Calculated properties

[r2SCAN+rVV10] Pt2SnTe3 (space group P-3m1, no. 164): number of 5d electrons per platinum atom in filled states = 8.8, occupied Pt 5d band center relative to the Fermi level = -4.17 eV, number of 5s electrons per tin atom in filled states = 1.8, occupied Sn 5s band center relative to the Fermi level = -7.09 eV, number of 5p electrons per tin atom in filled states = 2.3, occupied Sn 5p band center relative to the Fermi level = -3.53 eV